Simulation summary

At the DFT (r2SCAN) level, Cs2CuF8 (C2/m) shows an average atomic basin volume of cesium from Bader analysis of 37.2 Å^3, an average atomic basin volume of copper from Bader analysis of 6.3 Å^3 and an average atomic basin volume of fluorine from Bader analysis of 15.1 Å^3.
At the r2SCAN+U level, Mg6CrO8 (Fm-3m) shows an average atomic basin volume of magnesium from Bader analysis of 4.5 Å^3, an average atomic basin volume of chromium from Bader analysis of 6.5 Å^3 and an average atomic basin volume of oxygen from Bader analysis of 14.2 Å^3.
At the r2SCAN+rVV10 level, Ti₂Te₃ (P-1, triclinic) shows an average atomic basin volume of titanium from Bader analysis of 11.6 Å^3 and an average atomic basin volume of tellurium from Bader analysis of 34.7 Å^3.
At the DFT (r2SCAN) level, RuPdAl₂ (P4/mmm, tetragonal) shows an average atomic basin volume of ruthenium from Bader analysis of 22.8 Å^3, an average atomic basin volume of palladium from Bader analysis of 20.8 Å^3 and an average atomic basin volume of aluminum from Bader analysis of 5.5 Å^3.
According to DFT (r2SCAN), YRh₂Sn (Fm-3m, cubic) has an average atomic basin volume of yttrium from Bader analysis of 13.2 Å^3, an average atomic basin volume of rhodium from Bader analysis of 20.1 Å^3 and an average atomic basin volume of tin from Bader analysis of 18.9 Å^3.
At the r2SCAN+U level, Cs2Co(SO4)2·6H2O (P21/c) shows an average atomic basin volume of cesium from Bader analysis of 36.3 Å^3, an average atomic basin volume of cobalt from Bader analysis of 9.5 Å^3, an average atomic basin volume of hydrogen from Bader analysis of 1.7 Å^3, an average atomic basin volume of sulfur from Bader analysis of 3.6 Å^3 and an average atomic basin volume of oxygen from Bader analysis of 17.7 Å^3.
According to r2SCAN+rVV10, Rb₃As₂ (C2/c, monoclinic) has an average atomic basin volume of rubidium from Bader analysis of 30.2 Å^3 and an average atomic basin volume of arsenic from Bader analysis of 44.2 Å^3.
According to r2SCAN+rVV10, CsZr₂Cl₇ (P2₁/m, monoclinic) has an average atomic basin volume of cesium from Bader analysis of 37.2 Å^3, an average atomic basin volume of zirconium from Bader analysis of 13.5 Å^3 and an average atomic basin volume of chlorine from Bader analysis of 30.0 Å^3.
According to DFT (r2SCAN), TiMnRhPt (F-43m, cubic) has an average atomic basin volume of titanium from Bader analysis of 9.2 Å^3, an average atomic basin volume of manganese from Bader analysis of 10.6 Å^3, an average atomic basin volume of rhodium from Bader analysis of 18.3 Å^3 and an average atomic basin volume of platinum from Bader analysis of 21.4 Å^3.
At the r2SCAN+U level, Na₆Cu₉(PO₄)₈ (P-1, triclinic) shows an average atomic basin volume of sodium from Bader analysis of 8.2 Å^3, an average atomic basin volume of copper from Bader analysis of 10.6 Å^3, an average atomic basin volume of phosphorus from Bader analysis of 2.8 Å^3 and an average atomic basin volume of oxygen from Bader analysis of 14.4 Å^3.
At the r2SCAN+U+rVV10 level, Cd₂CoBr₆ (P-31m, trigonal) shows an average atomic basin volume of cadmium from Bader analysis of 16.8 Å^3, an average atomic basin volume of cobalt from Bader analysis of 11.7 Å^3 and an average atomic basin volume of bromine from Bader analysis of 33.6 Å^3.
At the DFT (r2SCAN) level, MgIr₄B₄ (P4₂/nmc, tetragonal) shows an average atomic basin volume of magnesium from Bader analysis of 5.7 Å^3, an average atomic basin volume of iridium from Bader analysis of 17.5 Å^3 and an average atomic basin volume of boron from Bader analysis of 7.0 Å^3.
At the DFT (r2SCAN) level, LaAgZnF₆ (P4₂nm, tetragonal) shows an average atomic basin volume of silver from Bader analysis of 20.3 Å^3, an average atomic basin volume of lanthanum from Bader analysis of 19.5 Å^3, an average atomic basin volume of zinc from Bader analysis of 8.7 Å^3 and an average atomic basin volume of fluorine from Bader analysis of 15.9 Å^3.
According to DFT (r2SCAN), Ba₂Co₁₂Si₇ (P-6, hexagonal) has an average atomic basin volume of barium from Bader analysis of 20.7 Å^3, an average atomic basin volume of cobalt from Bader analysis of 12.6 Å^3 and an average atomic basin volume of silicon from Bader analysis of 13.0 Å^3.
According to r2SCAN+rVV10, ordered In₀.₇₅Al₀.₂₅Sb (P-43m, cubic) has an average atomic basin volume of indium from Bader analysis of 27.2 Å^3, an average atomic basin volume of aluminum from Bader analysis of 10.9 Å^3 and an average atomic basin volume of antimony from Bader analysis of 43.3 Å^3.
At the DFT (r2SCAN) level, HfTa4Ir5 (P4/mmm) shows an average atomic basin volume of hafnium from Bader analysis of 12.2 Å^3, an average atomic basin volume of tantalum from Bader analysis of 12.8 Å^3 and an average atomic basin volume of iridium from Bader analysis of 19.4 Å^3.
At the DFT (r2SCAN) level, V₃Co₂Rh₃ (Pmmm, orthorhombic) shows an average atomic basin volume of vanadium from Bader analysis of 9.8 Å^3, an average atomic basin volume of cobalt from Bader analysis of 12.2 Å^3 and an average atomic basin volume of rhodium from Bader analysis of 16.0 Å^3.
According to DFT (r2SCAN), Ta₂FeSi₂ (C2/m, monoclinic) has an average atomic basin volume of tantalum from Bader analysis of 14.4 Å^3, an average atomic basin volume of iron from Bader analysis of 12.3 Å^3 and an average atomic basin volume of silicon from Bader analysis of 14.5 Å^3.
At the DFT (r2SCAN) level, Y₃Ni₈In (R3m, rhombohedral) shows an average atomic basin volume of yttrium from Bader analysis of 14.1 Å^3, an average atomic basin volume of nickel from Bader analysis of 14.4 Å^3 and an average atomic basin volume of indium from Bader analysis of 18.2 Å^3.
According to DFT (r2SCAN), Ti₅Nb₂Mo₂ (C2/m, monoclinic) has an average atomic basin volume of titanium from Bader analysis of 12.7 Å^3, an average atomic basin volume of niobium from Bader analysis of 20.4 Å^3 and an average atomic basin volume of molybdenum from Bader analysis of 23.7 Å^3.
At the DFT (r2SCAN) level, Ca3Ir2Ga2 (Pbcm) shows an average atomic basin volume of calcium from Bader analysis of 14.6 Å^3, an average atomic basin volume of iridium from Bader analysis of 31.4 Å^3 and an average atomic basin volume of gallium from Bader analysis of 23.8 Å^3.
At the DFT (r2SCAN) level, V₃Pd₁₂Al (P4/mmm, tetragonal) shows an average atomic basin volume of vanadium from Bader analysis of 10.2 Å^3, an average atomic basin volume of palladium from Bader analysis of 16.3 Å^3 and an average atomic basin volume of aluminum from Bader analysis of 7.6 Å^3.
At the r2SCAN+rVV10 level, PaCl₄ (I4₁/amd, tetragonal) shows an average atomic basin volume of protactinium from Bader analysis of 18.6 Å^3 and an average atomic basin volume of chlorine from Bader analysis of 28.2 Å^3.
According to DFT (r2SCAN), ScTaGe (I4/mmm, tetragonal) has an average atomic basin volume of scandium from Bader analysis of 12.0 Å^3, an average atomic basin volume of tantalum from Bader analysis of 17.9 Å^3 and an average atomic basin volume of germanium from Bader analysis of 26.8 Å^3.